Task: estimate the LDA result for Au2Ag3 (I4/mmm) (pressurized to 3 GPa).
Answer: lowest ω_opt(Γ) (< 0 if imaginary) 96.10 cm^-1

Q: What does r²SCAN give for Na2BrF8 (C2/m)?
A: The average net Bader charge per Na atom is 0.92 e, the average net Bader charge per Br atom is 2.45 e and the average net Bader charge per F atom is -0.54 e.

Task: estimate the r²SCAN result for Li2Ba3TaO6 (P-3m1).
Answer: ε″ (interband, 0.5 eV) 4.7, ε″ (interband, 0.75 eV) 1.1, ε″ (interband, 1 eV) 0.45, ε″ (interband, 1.25 eV) 0.26, ε″ (interband, 1.5 eV) 0.34 and ε″ (interband, 2 eV) 0.41

Q: What does r²SCAN+D3(BJ) give for Si2H2Cl4 (P21/c)?
A: The atomic volume is 23 Å^3/atom.